Calculated properties

Task: estimate the r2SCAN with HSE06 band edges result for an oxygen monovacancy in Au2Sr4BaO8 (I4/mmm, #139) (remark: further charges may be stable).
Answer: no-phonon line energy for electron trapping by the defect in charge state +1 1.65 eV, E_rel (e⁻ capture at q = +1) 0.81 eV, average phonon energy for electron capture in charge state +1 41 meV, lower bound on the HR factor for electron capture at charge +1 19.9, classical CC-diagram barrier to nonradiative electron trapping by a defect of charge +1 0.22 eV and free-to-bound emission peak (radiative electron capture, initial q = +1) 0.84 eV

Task: estimate the r2SCAN+rVV10 result for P-3m1 SrMg2Sb2(10-11) on P63mc BeO(11-20).
Answer: separation work 0.35 J m-2, minimum distance across the interface d_min 2.21 Å and interfacial dipole energy 0.50 eV

Task: estimate the r2SCAN+rVV10 result for CaMgSb (I4/mmm).
Answer: net magnetization 0.00 Bohr magnetons per atom

Q: What does r2SCAN+rVV10 give for AlS2H (Pm, #6)?
A: The H–S nearest-neighbor distance is 1.39 Å and the Al–S nearest-neighbor distance is 2.22 Å.

Task: estimate the r2SCAN+rVV10 result for InBeNaF4 (P21/m, #11).
Answer: absolute value of eQV_zz/h at the beryllium nucleus 0.315 MHz, highest nuclear quadrupole resonance frequency of beryllium 0.172 MHz, EFG Vzz (In) -6.65 ×10²¹ V/m², quadrupole asymmetry parameter for indium 0.37, absolute value of eQV_zz/h at the indium nucleus 124 MHz and highest nuclear quadrupole resonance frequency of indium 20.5 MHz

Q: What does r2SCAN shifted to the HSE06 gap give for calcium thioaluminate (CaAl2S4) (Fddd, #70)?
A: The index of refraction along a at a wavelength of 589 nm is 2.24, the nb(589 nm) is 2.20 and the refractive index at 589 nm for light polarized along c is 2.16.

Q: What does r²SCAN give for Sc3BO6 (Cmc21, #36)?
A: The √⟨u_a²⟩ of O at 298 K is 0.071 Å, the rms displacement u_rms of O along [010] at T = 298 K is 0.072 Å and the rms displacement of O along c at 298 K is 0.067 Å.

Q: What does HSE give for a molybdenum monovacancy in MoAl2O6 (P42/mnm, #136)?
A: The triple acceptor level (3−/2−) above Ev is 2.16 eV and the triple acceptor level (3−/2−) below Ec is 0.05 eV.

Task: estimate the r2SCAN and HSE06 result for Gd2BaO4 (Fd-3m, #227).
Answer: ν of the strongest IR band 238 cm⁻¹, intensity of the strongest IR band 2892 km/mol, total intensity of the IR-active modes 5529 km/mol and maximum polar-mode LO frequency ωLO 531 cm⁻¹

Q: What does r²SCAN give for Nb2RuB2 (P4/mbm)?
A: The shear elastic modulus is 169 GPa, the Young's modulus E is 423 GPa, the ν is 0.25, the crystallographic density Dx is 8.64 g cm⁻³, the bulk modulus under hydrostatic loading is 283 GPa and the elastic anisotropy (universal index) is 0.39.

Q: What does MACE-MPA-0 (machine-learned potential) give for In2B2PAsSb2 (Amm2) (remark: without LO-TO splitting)?
A: The highest phonon wavenumber at q = 0 (without LO–TO splitting) is 461 cm⁻¹.

Q: What does r²SCAN give for KGeNbO5 (C2/c, #15)?
A: The electron DOS effective mass is 1.4 mₑ, the effective density of states in the conduction band at room temperature is 4.2e+19 cm⁻³, the energy distance from the lowest conduction band to the next is 0.31 eV, the hole effective mass mp* is 4.1 mₑ, the mdh* is 6.1 mₑ and the Nv at room temperature is 3.7e+20 cm⁻³.

Task: estimate the r2SCAN+rVV10 result for ReCs2O3Cl3 (Pnma, #62).
Answer: mean Bader charge on cesium atoms 0.90 e, mean Bader charge on rhenium atoms 2.80 e, mean Bader charge on oxygen atoms -0.86 e and mean Bader charge on chlorine atoms -0.67 e

Task: estimate the HSE06 + spin-orbit coupling result for holes in BiSe2 (C2/m).
Answer: Seebeck coefficient α for a doping density of 1e+18/cm³ at 600 K 551 μV K⁻¹, Seebeck coefficient α for a doping density of 1e+19/cm³ at 600 K 357 μV K⁻¹, Seebeck coefficient α for a doping density of 1e+20/cm³ at 600 K 184 μV K⁻¹ and Seebeck coefficient α for a doping density of 1e+21/cm³ at 600 K 80 μV K⁻¹

Task: estimate the r2SCAN + spin-orbit coupling result for electrons in InGaAsP (R3m) (remark: The undoped crystal's own electrons and holes change the coefficient by 10 μV/K or more up to 10¹⁸ per cm³ at 600 K and up to 10¹⁹ at 900 K, and the second set's often at heavier doping and lower temperature too. Those values hang on the gap, and on giving electrons and holes the same relaxation time. r2SCAN usually makes a gap too narrow. HSE06 gives these bands a gap of 0.61 eV).
Answer: Seebeck coefficient α for a doping density of 1e+18/cm³ at 600 K -231 μV K⁻¹, Seebeck coefficient α for a doping density of 1e+19/cm³ at 600 K -122 μV K⁻¹ and Seebeck coefficient α for a doping density of 1e+20/cm³ at 600 K -73 μV K⁻¹

Q: What does r2SCAN shifted to the HSE06 gap give for DyAlO3 (Pnma) (remark: 4f levels left out)?
A: The threshold energy for direct absorption of 1 per micrometer is 7.72 eV, the calculated optical absorption onset relative to Eg is 0.27 eV, the threshold energy for direct absorption of 10 per micrometer is 8.12 eV, the direct-transition absorption coefficient α(589 nm) is 0.00 per μm and the photovoltaic efficiency limit of a 0.5 μm film from direct optical transitions is 0.0 %.

Task: estimate the r2SCAN+D3(BJ) result for WSTe (Pm, #6).
Answer: average electron effective mass 0.55 mₑ

Task: estimate the r2SCAN + spin-orbit coupling result for BaNaP (P-62m, #189).
Answer: intrinsic Seebeck coefficient at 900 K with DOS scattering -366 μV K⁻¹

Task: estimate the r²SCAN result for a neutral As vacancy in ThCr2Si2-type BaRu2As2 (I4/mmm) (As-rich).
Answer: defect formation energy (no ionic relaxation) 4.98 eV and change in net magnetisation 0.0 μB

Q: What does r2SCAN+U give for MoVO2 (Pc, #7)?
A: The calculated minimum direct energy gap is 0.30 eV.

Q: What does GGA-PBEsol give for GaIn2As2P (Cm, #8)?
A: The lowest Γ-point phonon frequency excluding acoustic modes (imaginary reported as negative) is 56.84 cm⁻¹, the average lattice thermal conductivity at room temperature is 18.11 W m⁻¹ K⁻¹ and the average κL at room temperature (isotopically pure) is 18.18 W m⁻¹ K⁻¹.

Task: estimate the SevenNet-0 (machine-learned potential) result for a neutral F vacancy (site 3 of 4) in InNH5OF4 (P-1) (24-atom cell, from the pure elements).
Answer: formation energy E_f 3.39 eV

Task: estimate the G0W0@r2SCAN (with r2SCAN's spin-orbit coupling added) result for In4AsP3 (I-42m, #121).
Answer: calculated direct QP gap (G₀W₀+SOC) 1.05 eV and calculated difference between the direct and fundamental band gaps (G0W0+SOC) 0.00 eV

Q: What does r²SCAN give for NbCa5N4F2 (Amm2, #38) (remark: has imaginary modes)?
A: The lowest phonon frequency ω_min (imaginary shown as negative) is -57 cm⁻¹.